crystal	symmetry	case	functional	remark	result	measured
amorphous 41.7Al2O3·32.2Y2O3·26.1HfO2	-	-	r2SCAN+rVV10	a learned potential made the glass	volumetric mass density 5.189 g/cm³; Young's modulus 122.929 GPa; average coordination number of the cations 5.555; avg. bond length 2.079 Å; formation energy E_f -3.557 eV per atom	-
C12H7F4I2NO	P-1	-	r2SCAN+rVV10	-	hole effective mass at 9° from the b axis 7.0 mₑ; hole effective mass at 5° from the c axis 21 mₑ; hole effective mass m_h* at 9° from the (100) normal 24 mₑ	-
Ga2Se5	I4/m	at 600 K	r2SCAN+rVV10	-	median phonon mean free path for heat conduction 26 nm; median v_g (heat carriers) 2.0 km/s; median relaxation time of heat-carrying phonons 10 ps	-
Mg7Ga3	C2/m	-	r2SCAN	metallic, and in good metals electrons carry most of the heat	B/G 2.38; longitudinal sound velocity 4.83 km/s; shear-wave speed c_s 2.51 km/s; Debye-averaged speed of sound 2.80 km/s; characteristic Debye temperature Θ 308 K; amorphous limit of the lattice thermal conductivity 0.74 W/(m K)	-
CaFeSi3	I4mm, No. 107	-	r2SCAN	-	partial DOS of Ca 3d states at E_F per eV and Ca atom 0.28; partial DOS of Fe 3d states at E_F per eV and Fe atom 1.14; partial DOS of Si 3p states at E_F per eV and Si atom 0.25	-
Rb4Bi2O5	Cm	-	r2SCAN	-	m_h* (9° from a) 6.0 mₑ; m*_h,b 12 mₑ; hole effective mass at 9° from the normal to the ab plane 16 mₑ	-
Na3CrO4	I-42m, No. 121	(100) facet, film thickness 5.0 Å	PBEsol	-	magnetic moment per atom 0.12 μ_B/atom	-
interfacial gallium impurity on silicon lattice sites, NiSi(001) on Si(001)	-	1.12·10¹⁴ at./cm²	HSE06	the contact is strongly strained; an idealized interface; the same calculation in r2SCAN failed its lab check	energy with respect to the main interfacial site when replacing Si in the silicon interior 1.47 eV; energy for Si-site substitution in the third atomic layer of Si with respect to the main interfacial site 0.93 eV; energy difference ΔE (Si site in the 2nd NiSi atomic plane minus main interfacial site) 0.00 eV; relative energy (Si site in bulk-like NiSi vs. main interface site) 0.55 eV	-
amorphous Si36.36N18.18O45.45	-	lithium interstitial, ⟨…⟩ over sites	HSE06	this method missed its lab check in oxides; a learned potential made the glass; HSE06 spreads holes too much in silica; only 3 of 6 sites gave a value	vertical (Franck–Condon) 0 → +1 transition level above the VBM 1.31 eV; vertical charge transition level below the CBM, charge 0 to +1 4.14 eV	-
CaGaNpCl6	P-31c, No. 163	-	r2SCAN+U	-	m(Np) 3.70 μ_B	-
33R-SiC	-	+1% biaxial strain parallel to (11-20), zero out-of-plane strain	DD-r2SCANH	-	calculated band gap 3.08 eV	unstrained SiC (33R, R3m): band gap = 3.0 eV (indirect, exciton energy gap, free-exciton binding energy not added, low temperature, optical absorption and luminescence)
Rb2Hg2SnTe4	C2/m	Nd on Hg's site, in the growth that favours it most	r2SCAN+rVV10 with HSE06 band edges	-	formation energy ΔE_f with the Fermi level at the center of the bandgap 0.74 eV	-
B4 MgSe	-	-4.5% (10-10) biaxial strain	HSE06	-	calculated band gap 3.56 eV	unstrained MgSe (zinc blende, F-43m): band gap = 4.05 eV (300 K)
Ba2CaSb2	P-3m1, No. 164	cell parameters taken from Ba2SrSb2	PBEsol	-	C33 47.73 GPa; C44 14.35 GPa; Hill-averaged Poisson ratio 0.353; longitudinal acoustic velocity (polycrystalline average) 2.818 km/s; speed of sound (shear waves, polycrystal) 1.342 km/s; θ_D from the mean sound velocity 130.2 K	-
WSnO4	Pnna	+3% shear strain between [001] and [100]	HSE06	-	mean distance to the closest neighbouring atom 1.888 Å; shortest Sn–X distance (X in the first shell) 2.186 Å; largest Sn–ligand distance in the first coordination shell 2.394 Å	-
Ca4ZnSn2	R-3m, No. 166	(01-12) facet, a half-occupied layer of Zn termination above 2 Ca	r2SCAN	-	surface energy γ 0.58 J m-2	-